Computed values

[r²SCAN+rVV10] Al (111) in contact with antifluorite-type Li2O (111): spacing = 2.86 Å
[r²SCAN+rVV10] Ir (111) in contact with BaO-terminated cubic perovskite-type BaZrO3 (001): spacing = 2.62 Å
[r²SCAN+rVV10] Pt(001) on In2O3(0001) (corundum structure): spacing = 1.20 Å
[r²SCAN+rVV10] Au (001) in contact with TiO2-terminated cubic perovskite-type SrTiO3 (001): spacing = 2.47 Å
[r²SCAN+rVV10] AgMg (110) in contact with orthorhombic perovskite-type LaGaO3 (120): spacing = 1.29 Å
[r²SCAN+rVV10] CuPd (110) in contact with BN (110) (zinc blende type): spacing = 2.01 Å
[r²SCAN+rVV10] Pd (111) in contact with scheelite-type HfGeO4 (001): spacing = 1.98 Å
[r²SCAN+rVV10] Ag (001) in contact with TiO2 (110) (brookite type): spacing = 1.87 Å
[r²SCAN+rVV10] Ru(0001) on HfO2(001) (tetragonal zirconia structure): spacing = 1.81 Å
[r²SCAN+rVV10] Rh (001) in contact with orthorhombic perovskite-type LaGaO3 (120): spacing = 1.50 Å
[r²SCAN+rVV10] W (110) in contact with wurtzite-type GaN (11−20): spacing = 1.96 Å
[r²SCAN+rVV10] Ca (111) in contact with molybdenum disilicide-type WSi2 (110): spacing = 2.28 Å
[r²SCAN+rVV10] Cu3Au(111) on LaAlO3(10−10) (rhombohedral perovskite structure): spacing = 1.92 Å
[r²SCAN+rVV10] RuAl (110) in contact with Hf-terminated orthorhombic perovskite-type SrHfO3 (101): spacing = 2.05 Å
[r²SCAN+rVV10] Be(0001) on YF3(010) (β-YF3 structure): spacing = 2.21 Å
[r²SCAN+rVV10] Cr(110) on VC(110) (rock salt structure): spacing = 1.47 Å
[r²SCAN+rVV10] Ni (001) in contact with monoclinic tungsten trioxide-type WO3 (001): spacing = 1.46 Å
[r²SCAN+rVV10] Cu (111) in contact with β-YF3-type YF3 (111): spacing = 1.99 Å
[r²SCAN+rVV10] Os (0001) in contact with TaN (110) (rock salt type): spacing = 2.14 Å
[r²SCAN+rVV10] Ni (111) in contact with Mg-terminated cubic perovskite-type KMgF3 (001): spacing = 2.39 Å
[r²SCAN+rVV10] Pd(001) on LaGaO3(010) (orthorhombic perovskite structure): spacing = 1.72 Å
[r²SCAN+rVV10] Cu (111) in contact with orthorhombic perovskite-type LaInO3 (010): spacing = 1.80 Å
[r²SCAN+rVV10] Ag(111) on BeAl2O4(101) (olivine structure): spacing = 1.78 Å
[r²SCAN+rVV10] RuAl(110) on KCl(110) (rock salt structure): spacing = 2.72 Å